{"compound": "O4UY", "space_group": "No. 123", "system": "+0.8% biaxial strain parallel to (001)", "method": "MGGAC", "largest local magnetic moment (spin contribution) [μB]": 1.147}
{"compound": "AsMg2P3Sn2", "space_group": "No. 5", "method": "r²SCAN and r²SCAN+rVV10", "maximum Pockels coefficient r_max [pm/V]": 3.58, "max. electro-optic FOM (n³r) [pm/V]": 87.8, "maximum n³r/ε with ε along the applied field [pm/V]": 8.01}
{"compound": "MgPt6Sn", "space_group": "No. 123", "method": "r²SCAN", "single-crystal elastic constant C11 [GPa]": 294, "single-crystal elastic constant C12 [GPa]": 176, "single-crystal elastic constant C13 [GPa]": 176, "single-crystal elastic constant C33 [GPa]": 289, "single-crystal elastic constant C44 [GPa]": 90.7, "single-crystal elastic constant C66 [GPa]": 95.8}
{"compound": "YMo0.75Mn0.25B4", "space_group": "No. 55", "system": "random-alloy phase", "method": "r²SCAN", "average volume per atom [Å³ per atom]": 10.4}